{"compound": "CaAl2SiO6", "space_group": "Cc, no. 9", "system": "point defect v(Al), site at 0.01 0.41 0.52, multiplicity 4, Wyckoff letter a", "method": "r2SCAN with HSE06 band edges", "emission width at 300 K (electron capture at charge -2) [eV]": 0.74}
{"compound": "bcc Ba", "method": "vdW-DF3-opt2", "lattice constant a [Å]": 4.892, "measured": "a = 5.02 Å (bcc)"}
{"compound": "RuSb2(110) grown on TeO2(101)", "method": "r2SCAN+rVV10 with HSE06 band edges", "valence offset (film less substrate) [eV]": 2.05, "conduction offset (film less substrate) [eV]": -1.55}
{"compound": "IrSn2", "space_group": "Fm-3m, no. 225", "system": "point defect Ge(Sn), 3.12% Ge-doped", "method": "vdW-DF3-opt1", "remark": "doubtful", "density of states within about 0.4 eV of the Fermi level [states/eV per atom]": 0.472}
{"compound": "Zr4AlSnN2", "space_group": "P-6m2, no. 187", "method": "DFT-r2SCAN", "states at the Fermi level per eV per atom of its element (Zr 4d)": 0.59, "states at the Fermi level per eV per atom of its element (Al 3p)": 0.17, "states at the Fermi level per eV per atom of its element (Sn 5s)": 0.015, "states at the Fermi level per eV per atom of its element (Sn 5p)": 0.18, "states at the Fermi level per eV per atom of its element (N 2p)": 0.067}
{"compound": "CaNi4P3", "space_group": "P4/mmm, no. 123", "method": "DFT-r2SCAN", "colour CIELAB (L*)": 70, "colour CIELAB (a*)": -3, "colour CIELAB (b*)": 2, "colour CIELAB (C*)": 4}
{"compound": "Ba2Li", "space_group": "I4/mcm, no. 140", "method": "DFT-PBEsol", "elastic constant C33 [GPa]": 13.35, "elastic constant C44 [GPa]": 6.13, "Drude plasma energy (mean over directions) [eV]": 2.241, "Drude plasma energy (in the basal plane) [eV]": 2.291, "Drude plasma energy (along c) [eV]": 2.137, "resistivity times mean free path, ρλ (mean over directions) [10⁻¹⁶ Ω m²]": 25.54}
{"compound": "Zn2RhF8", "space_group": "C2/m, no. 12", "method": "DFT-r2SCAN", "energy above hull [meV/atom]": 55, "cohesive energy [eV/atom]": 3.54, "density [g/cm³]": 4.87}
{"compound": "Sc2AuAl3", "space_group": "R-3m", "method": "MACE-MPA-0 (machine-learned potential)", "bulk modulus [GPa]": 109}
{"compound": "hydrogenated amorphous silicon, with 10% H", "system": "point defect v(H)", "method": "DFT-HSE06", "remark": "this method missed its lab check in oxides; a learned potential made the glass", "standard deviation over sites of the vertical level above valence band (charge 0 to -1) [eV]": 0.16}
{"compound": "Y2MgTe4", "space_group": "C2/m, no. 12", "method": "r2SCAN+rVV10", "rms displacement at 298 K (Te, a) [Å]": 0.100, "rms displacement at 298 K (Te, b) [Å]": 0.100, "rms displacement at 298 K (Te, c) [Å]": 0.100}
{"compound": "Ca2Ag2CuNi7", "space_group": "Pm, no. 6", "method": "r2SCAN+rVV10", "volume [Å³/atom]": 13.7}
{"compound": "Mg2Y3Sc", "space_group": "P4/mmm", "system": "neutral Y-on-Sc antisite, 54-atom cell, from the pure elements", "method": "DFT-r2SCAN", "formation energy [eV]": 0.07}
{"compound": "La2NiScSe5", "space_group": "Cmc2_1, no. 36", "method": "DFT-HSE06", "calculated band gap [eV]": 0.17}
{"compound": "RuI2Cl", "space_group": "Amm2, no. 38", "method": "r2SCAN+rVV10", "nearest neighbours (Ru–Cl) [Å]": 2.37, "nearest neighbours (Ru–I) [Å]": 2.65}
{"compound": "Ti2TaNb8", "space_group": "C2/m, no. 12", "method": "DFT-r2SCAN", "shortest distance between two atoms [Å]": 2.722}
{"compound": "La3Pd4Ga4", "space_group": "Immm", "method": "DFT-r2SCAN", "formation energy [eV/atom]": -0.88}
{"compound": "MoMnAs2", "space_group": "Pmn2_1, no. 31", "method": "DFT-r2SCAN", "bulk modulus [GPa]": 119}
{"compound": "ZnCd3STe3", "space_group": "P3m1, no. 156", "method": "DFT-r2SCAN", "formation energy [eV/atom]": -0.53}
{"compound": "Fr2TlAgI6", "space_group": "Fm-3m, no. 225", "method": "r2SCAN+rVV10", "states at the Fermi level per eV per atom of its element (Tl 6s)": 0.12, "states at the Fermi level per eV per atom of its element (Tl 6p)": 0.042, "states at the Fermi level per eV per atom of its element (Ag 4d)": 0.39, "states at the Fermi level per eV per atom of its element (I 5p)": 0.36}
{"compound": "Li2PbGeSe4", "space_group": "I-42m, no. 121", "method": "r2SCAN shifted to the HSE06 gap + SOC", "calculated onset above band gap [eV]": 0.18, "onset of direct absorption at 10 per μm [eV]": 2.30, "direct absorption at 589 nm [per μm]": 6.5, "efficiency of an ideal solar cell 0.5 μm thick by direct absorption [%]": 23.8}
{"compound": "CuScSnSe2S", "space_group": "Cmcm, no. 63", "method": "DFT-HSE06", "electronic permittivity": 11.6, "refractive index": 3.41, "birefringence": 0.053, "reflectance below the gap": 0.299, "electronic polarisability [Å³ per formula unit]": 23.3}
{"compound": "TiCu2Ga3", "space_group": "Cmmm", "method": "DFT-r2SCAN", "bulk modulus [GPa]": 125}
{"compound": "CsNaLiAs", "space_group": "R3m", "method": "DFT-PBEsol", "elastic constant C44 [GPa]": 2.15, "Poisson's ratio (Hill average)": 0.299}